- MgTi2O4 in R3m: DFT-r2SCAN magnetovolume expansion 0.89 %, magnetic deformation ΣM 0.47 %